{"formula": "La2Au4CdGe", "sg": "#166", "xc": "DFT (PBEsol)", "conventional cell volume (hexagonal axes) [Å³]": 531.2, "number of atoms in the cell": 24, "volume per atom [Å³]": 22.13}
{"formula": "Th2Al", "sg": "#140", "xc": "r2SCAN+rVV10", "conventional cell volume [Å³]": 334.3, "number of atoms in the cell": 12}
{"formula": "Hg3SSe2", "sg": "#119", "xc": "DFT (PBEsol)", "conventional cell volume [Å³]": 331.7, "number of atoms in the cell": 12, "volume per atom [Å³]": 27.64}
{"formula": "Sc8CSe3S4", "sg": "#166", "xc": "r2SCAN meta-GGA", "conventional cell volume (hexagonal axes) [Å³]": 871.2, "number of formula units Z": 3}
{"formula": "ZrSeTe", "sg": "P3m1", "xc": "r2SCAN+D3(BJ)", "conventional cell volume [Å³]": 84.73, "number of formula units Z": 1}
{"formula": "As2Ir2O7", "sg": "#227", "xc": "DFT-LDA", "conventional cell volume [Å³]": 934.6, "number of formula units Z": 8}
{"formula": "AgAuTe4", "sg": "P2/c", "xc": "BEEF-vdW", "conventional cell volume (Z = 2) [Å³]": 371.3}
{"formula": "Ti2SnO6", "sg": "Pbcn", "xc": "r2SCAN meta-GGA", "conventional cell volume [Å³]": 386.6, "number of atoms in the cell": 36, "volume per atom [Å³]": 10.74}
{"formula": "Ca2O2BrCl2", "sg": "#12", "xc": "r2SCAN+rVV10", "conventional cell volume (Z = 2) [Å³]": 294.7}
{"formula": "cubic double perovskite lead scandium niobate", "xc": "r2SCAN meta-GGA", "conventional cell volume [Å³]": 539.5, "number of atoms in the cell": 40}
{"formula": "Cs2HfCl5I", "sg": "#107", "xc": "PET-OMat-S+D3(BJ) (machine-learned potential)", "conventional cell volume (18 atoms) [Å³]": 613.4}
{"formula": "InGaSb2", "sg": "#123", "xc": "SevenNet-0 (machine-learned potential)", "conventional cell volume [Å³]": 103.9, "number of formula units Z": 1, "volume per atom [Å³]": 25.98}